the samarium chromium sulfide SmCrS₃ in Pnma was studied in r2SCAN, where its Néel temperature TN with the 4f magnetic moments neglected equals 140 K, its mean-field transition temperature TMF without 4f moments equals 261 K, its bandwidth of the spin-wave dispersion equals 61 meV and its min. magnon speed equals 7.3 km s⁻¹.